Calculations on Cs2TeF6 in P63mc with r2SCAN+SOC yield a valence spin splitting of 0.00 meV, a conduction spin splitting of 4 meV and a conduction spin splitting coefficient α of 0.10 eV Å.
With r2SCAN+U, we obtain for monoclinic CaAg2CrF8 in P2/m a site moments (Ag) of -0.31 μB and a site moments (Cr) of 2.38 μB.
With r2SCAN+SOC, we obtain for tetragonal NbPS6 in I4_1/acd a valence spin splitting of 0.00 meV, a valence spin splitting coefficient α of 0.00 eV Å, a conduction spin splitting of 0.00 meV and a conduction spin splitting coefficient α of 0.00 eV Å.
With SevenNet-0 (machine-learned potential), we obtain for scheelite-type CaMoO4 in I4_1/a (-2% equibiaxial strain in (001)) an energy relative to the unstrained cell of 4.843 meV/atom and a mean in-plane stress, positive in tension of -2.969 GPa.